[r²SCAN] Sc2RuPt (P4/mmm), (100) in-plane biaxial strain of +2%: energy relative to the unstrained cell = 12.30 meV/atom, mean in-plane stress, positive in tension = 5.865 GPa
[MACE-MPA-0 (machine-learned potential)] Zr2Si (I4/mcm), +1.5% strain along [001], no Poisson relaxation: energy relative to the unstrained cell = 2.721 meV/atom, uniaxial stress, positive in tension = 2.957 GPa
[GGA-PBEsol] Mg2Zn2SSe3 (P3m1), uniaxially strained by +2% along [11-20]: energy relative to the unstrained cell = 1.586 meV/atom, uniaxial stress, positive in tension = 1.076 GPa
[MACE-MPA-0 (machine-learned potential)] Sn8S4SeTe3 (C2/m), uniaxially strained by -1% along [001]: energy relative to the unstrained cell = 0.307 meV/atom, uniaxial stress, positive in tension = -0.343 GPa
[MEAM (force field)] MnFe4Co4Ni (P4mm), +3% strain along [110], no Poisson relaxation: energy relative to the unstrained cell = 7.123 meV/atom, uniaxial stress, positive in tension = 6.458 GPa
[GGA-PBEsol] Ba2TiSnO6 (Fm-3m), (001) in-plane biaxial strain of -1.5%: energy relative to the unstrained cell = 6.808 meV/atom, mean in-plane stress, positive in tension = -5.361 GPa
[PET-OMAD-S (machine-learned potential)] cubic CdSe (F-43m), (110) in-plane biaxial strain of +2.4%: energy relative to the unstrained cell = 7.807 meV/atom, mean in-plane stress, positive in tension = 1.848 GPa
[GGA-PBEsol] RbSc2Cl7 (Cmmm), (001) in-plane biaxial strain of +3%: energy relative to the unstrained cell = 13.23 meV/atom, mean in-plane stress, positive in tension = 2.571 GPa